DFT results

a-Ge<sub>0.24</sub>Sb<sub>0.24</sub>Te<sub>0.52</sub> by HSE06 hybrid DFT (remark: a learned potential made the glass) => computed E<sub>gap</sub> (excl. tail states) 1.200 eV